Simulation summary

orthorhombic BiSbSe3 (Pnma), Ni on Sb's site by r²SCAN+rVV10 with HSE06 band edges => zero-phonon line for electron capture in charge state 0 1.03 eV, Franck–Condon shift for electron capture at charge 0 0.43 eV, average vibrational quantum for electron capture by a centre of charge 0 16 meV, S (Huang–Rhys, lower bound) for e⁻ capture at q = 0 26.9, configuration-coordinate crossing-point barrier for electron capture by the 0 charge state 0.20 eV, PL peak position for radiative electron capture by the 0 charge state 0.59 eV
BRbSe3 (P2_1/c), bromine dopant on a selenium site (Br_Se), Wyckoff position 4e at (0.04, 0.69, 0.86) by r²SCAN+rVV10 with HSE06 band edges => zero-phonon line for electron capture in charge state 0 1.14 eV, Franck–Condon shift for electron capture at charge 0 0.69 eV, average vibrational quantum for electron capture by a centre of charge 0 27 meV, S (Huang–Rhys, lower bound) for e⁻ capture at q = 0 25.1, configuration-coordinate crossing-point barrier for electron capture by the 0 charge state 0.07 eV
CaGeMg3N4 (Cm), germanium vacancy defect (Vac_Ge) by r²SCAN with HSE06 band edges => zero-phonon line for electron capture in charge state +2 1.34 eV, Franck–Condon shift for electron capture at charge +2 0.94 eV, average vibrational quantum for electron capture by a centre of charge +2 56 meV, configuration-coordinate crossing-point barrier for electron capture by the +2 charge state 0.04 eV
BNa3P2 (P2_1/c), nickel dopant on a sodium site (Ni_Na), Wyckoff position 4e at (0.26, 0.71, 0.18) by r²SCAN with HSE06 band edges => zero-phonon line for hole capture in charge state -1 1.62 eV, structural relaxation energy after a defect of charge -1 captures a hole 0.34 eV, average vibrational quantum for hole capture by a center of charge -1 52 meV, lower-bound estimate of the Huang–Rhys parameter S for hole trapping in charge state -1 6.4, classical activation energy for non-radiative capture of a hole by the defect with charge -1 1.21 eV, photoluminescence peak energy for radiative recombination of a valence-band hole with the defect in charge state -1 1.28 eV
O4Sc2Zn spinel, lithium dopant on a zinc site (Li_Zn) by r²SCAN with HSE06 band edges => zero-phonon line for electron capture in charge state 0 4.44 eV, Franck–Condon shift for electron capture at charge 0 1.02 eV, average vibrational quantum for electron capture by a centre of charge 0 60 meV, S (Huang–Rhys, lower bound) for e⁻ capture at q = 0 17.0, configuration-coordinate crossing-point barrier for electron capture by the 0 charge state 2.88 eV, PL peak position for radiative electron capture by the 0 charge state 3.42 eV
La2ZnPtO6 (P21/c), interstitial H by r²SCAN with HSE06 band edges => zero-phonon line for hole capture in charge state -1 2.19 eV, structural relaxation energy after a defect of charge -1 captures a hole 1.10 eV, photoluminescence peak energy for radiative recombination of a valence-band hole with the defect in charge state -1 1.09 eV, FWHM at 300 K of the luminescence from hole capture by a centre of charge -1 0.66 eV
BiO19Ta7 (P-6c2), tantalum self-interstitial (Ta_i) by r²SCAN with HSE06 band edges (remark: further charges may be stable) => zero-phonon line for hole capture in charge state +4 3.50 eV, structural relaxation energy after a defect of charge +4 captures a hole 1.04 eV, average vibrational quantum for hole capture by a center of charge +4 72 meV, lower-bound estimate of the Huang–Rhys parameter S for hole trapping in charge state +4 14.4, classical activation energy for non-radiative capture of a hole by the defect with charge +4 1.46 eV, photoluminescence peak energy for radiative recombination of a valence-band hole with the defect in charge state +4 2.46 eV
F5SrY (C2/c), zirconium dopant on an yttrium site (Zr_Y) by r²SCAN with HSE06 band edges => zero-phonon line for hole capture in charge state 0 7.08 eV, structural relaxation energy after a defect of charge 0 captures a hole 1.61 eV, average vibrational quantum for hole capture by a center of charge 0 52 meV, lower-bound estimate of the Huang–Rhys parameter S for hole trapping in charge state 0 31.2, classical activation energy for non-radiative capture of a hole by the defect with charge 0 4.65 eV, photoluminescence peak energy for radiative recombination of a valence-band hole with the defect in charge state 0 5.47 eV